Computed values

According to an optimally tuned hybrid (PBE-based, with a spin-orbit correction), barium oxide in P4_2/mmc, tetragonal has a calculated E_g^dir − E_g (optimally tuned hybrid) of 0.39 eV.
At the an optimally tuned hybrid (PBE-based, with a spin-orbit correction) level, zinc-blende CdSe in F-43m shows a calculated E_g^dir − E_g (optimally tuned hybrid) of 0.00 eV.
At the an optimally tuned hybrid (PBE-based, with a spin-orbit correction) level, Al2Ga4AuAg2Li3O12 in C2/m, monoclinic shows a calculated E_g^dir − E_g (optimally tuned hybrid) of 0.02 eV.
At the an optimally tuned hybrid (PBE-based, with a spin-orbit correction) level, Cd3Li2Cl8 in C2/m, monoclinic shows a calculated E_g^dir − E_g (optimally tuned hybrid) of 0.16 eV.
At the an optimally tuned hybrid (PBE-based, with a spin-orbit correction) level, Ti3PbCa4O12 in P-1, triclinic shows a calculated E_g^dir − E_g (optimally tuned hybrid) of 0.20 eV.
At the an optimally tuned hybrid (PBE-based, with a spin-orbit correction) level, rock-salt SrO in Fm-3m shows a calculated E_g^dir − E_g (optimally tuned hybrid) of 0.08 eV.